Computed values

We ran DFT-HSE06 on Al5N3As2 (space group C2, monoclinic) and found that its unit-cell volume (20 atoms) is 285.0 Å³. We ran DFT-r2SCAN on Hf2ZrSnO8 (space group P-42m, tetragonal) and found that its unit-cell volume (12 atoms) is 132.6 Å³. When LaI2Br (space group Cmcm) is calculated with HSE06+D3, the unit-cell volume is 558.6 Å³, the number of atoms in the cell is 16 and the volume per atom is 34.91 Å³. We ran DFT-PBEsol on TaNb3P4 (space group C2) and found that its unit-cell volume is 248.5 Å³ and its number of atoms in the cell is 16. We ran DFT-HSE06 on ZrPdSi2 (space group R-3m, rhombohedral) and found that its unit-cell volume (hexagonal axes, Z = 3) is 193.2 Å³ and its volume per atom is 16.10 Å³. When Ba2CoZnN (space group P4/mmm, tetragonal) is calculated with DFT-r2SCAN, the unit-cell volume is 118.3 Å³ and the number of formula units Z is 1. When KAgF6 (space group R-3m, rhombohedral) is calculated with DFT-r2SCAN, the unit-cell volume (hexagonal axes, Z = 3) is 356.6 Å³. We ran MACE-MPA-0 (machine-learned potential) on TiNbSi4 (space group P-1, triclinic) and found that its unit-cell volume is 175.8 Å³ and its number of atoms in the cell is 12. When Pd5Al (space group Pnma, orthorhombic) is calculated with DFT-r2SCAN, the unit-cell volume is 351.1 Å³ and the number of formula units Z is 4. We ran DFT-PBEsol on HgZn5Se2Te4 (space group P3m1) and found that its unit-cell volume is 324.0 Å³, its number of formula units Z is 1 and its volume per atom is 27.00 Å³. When Ge2Sb2Te5 (space group Cm) is calculated with DFT (LDA), the unit-cell volume (18 atoms) is 529.3 Å³. We ran DFT-PBE on trigonal Te (space group P3121) and found that its unit-cell volume is 103.9 Å³ and its number of atoms in the cell is 3. We ran r2SCAN+D3(BJ) on Al4Se3SCl4 (space group P3m1, trigonal) and found that its unit-cell volume (12 atoms) is 300.5 Å³. When SrO2 (space group P42/mnm) is calculated with DFT-r2SCAN, the unit-cell volume (6 atoms) is 91.52 Å³ and the volume per atom is 15.25 Å³. When O3-sodium ferrite is calculated with r2SCAN+U, the unit-cell volume (hexagonal axes) is 127.4 Å³ and the number of atoms in the cell is 12. We ran PET-MAD-S 1.6 (machine-learned potential) on 24R-carborundum (space group R3m, rhombohedral) and found that its unit-cell volume (hexagonal axes) is 496.8 Å³ and its number of formula units Z is 24.